DFT results

[r²SCAN+SOC] Rb2SiO3 (P21/c): valence-band spin splitting Δv = 0.00 meV, VB spin-splitting coefficient α = 0.00 eV Å, conduction band spin-splitting energy = 0.00 meV, spin-splitting strength α in the conduction band = 0.00 eV Å
[r²SCAN+SOC] ZrO2 (P4/n): valence-band spin splitting Δv = 0.00 meV, VB spin-splitting coefficient α = 0.00 eV Å, conduction band spin-splitting energy = 0.00 meV, spin-splitting strength α in the conduction band = 0.00 eV Å
[r²SCAN+SOC] PbB4O7 (Pmn21): valence-band spin splitting Δv = 0.00 meV, conduction band spin-splitting energy = 0.00 meV
[r²SCAN+SOC] AsS (C2/m): valence-band spin splitting Δv = 0.00 meV, VB spin-splitting coefficient α = 0.00 eV Å, conduction band spin-splitting energy = 0.00 meV, spin-splitting strength α in the conduction band = 0.00 eV Å
[r²SCAN+SOC] C13H14N6O6 (P-1): valence-band spin splitting Δv = 0.00 meV, VB spin-splitting coefficient α = 0.00 eV Å, conduction band spin-splitting energy = 0.00 meV, spin-splitting strength α in the conduction band = 0.00 eV Å
[r²SCAN+SOC] Ta2Mg3O8 (C2/c): valence-band spin splitting Δv = 0.00 meV, VB spin-splitting coefficient α = 0.00 eV Å, conduction band spin-splitting energy = 0.00 meV, spin-splitting strength α in the conduction band = 0.00 eV Å
[r²SCAN+SOC] Cs2ZrBi2 (Ibam): valence-band spin splitting Δv = 0.00 meV, VB spin-splitting coefficient α = 0.00 eV Å, conduction band spin-splitting energy = 0.00 meV, spin-splitting strength α in the conduction band = 0.00 eV Å
[r²SCAN+SOC] SnTl2O3 (Pnma): valence-band spin splitting Δv = 0.00 meV, VB spin-splitting coefficient α = 0.00 eV Å, conduction band spin-splitting energy = 0.00 meV, spin-splitting strength α in the conduction band = 0.00 eV Å
[r²SCAN+SOC] BaBSe3 (P21/c): valence-band spin splitting Δv = 0.00 meV, VB spin-splitting coefficient α = 0.00 eV Å, conduction band spin-splitting energy = 0.00 meV, spin-splitting strength α in the conduction band = 0.00 eV Å
[r²SCAN+SOC] C9H10Cl2N2 (P-1): valence-band spin splitting Δv = 0.00 meV, VB spin-splitting coefficient α = 0.00 eV Å, conduction band spin-splitting energy = 0.00 meV, spin-splitting strength α in the conduction band = 0.00 eV Å
[r²SCAN+SOC] AgAsBr4 (C2/c): valence-band spin splitting Δv = 0.00 meV, VB spin-splitting coefficient α = 0.00 eV Å, conduction band spin-splitting energy = 0.00 meV, spin-splitting strength α in the conduction band = 0.00 eV Å
[r²SCAN+SOC] C4H4O2 (P-1): valence-band spin splitting Δv = 0.00 meV, VB spin-splitting coefficient α = 0.00 eV Å, conduction band spin-splitting energy = 0.00 meV, spin-splitting strength α in the conduction band = 0.00 eV Å
[r²SCAN+SOC] ZrH2Cl6 (C2/c): valence-band spin splitting Δv = 0.00 meV, VB spin-splitting coefficient α = 0.00 eV Å, conduction band spin-splitting energy = 0.00 meV, spin-splitting strength α in the conduction band = 0.00 eV Å
[r²SCAN+SOC] SnCaO2S (P4mm): valence-band spin splitting Δv = 0.00 meV, conduction band spin-splitting energy = 0.00 meV, spin-splitting strength α in the conduction band = 0.11 eV Å
[r²SCAN+SOC] Ga3O7P (R3m): valence-band spin splitting Δv = 0.00 meV, conduction band spin-splitting energy = 0.00 meV
[r²SCAN+SOC] TaYON2 (P1): valence-band spin splitting Δv = 7 meV, VB spin-splitting coefficient α = 0.06 eV Å, ΔSO (conduction band) = 0.25 eV, conduction band spin-splitting energy = 10 meV, spin-splitting strength α in the conduction band = 0.22 eV Å